| Crystal | Space group | Case | Method | Result |
|---|---|---|---|---|
| GaCrB2O6 | R-3, #148 | (11-20) slab, terminated by O over 2 O | r²SCAN+U | filled surface states above valence top 0.26 eV; empty surface states below conduction bottom 0.94 eV; tensile surface stress averaged over directions 1.5 N/m |
| VTaCSe2 | P3m1 | +0.75% biaxial strain in the (11-20) plane | OFR2 | density of states within about 0.2 eV of the Fermi level 0.236 states/eV per atom |